| Crystal | Space group | Functional | Result |
|---|---|---|---|
| ScCo4Au | F-43m | r²SCAN | unit-cell volume 319.6 Å³; number of atoms in the cell 24 |
| fluorite-type platinum dialuminide | - | r²SCAN | volume of the conventional unit cell (Z = 4) 205.8 Å³ |
| LiAgMn$_{2}$F$_{6}$ | #11 | PBE+U | cell volume 259.6 Å³; number of atoms in the cell 20 |
| Al3GaP2As2 | Amm2 | r²SCAN | unit cell volume 346.1 Å³; number of formula units Z 2 |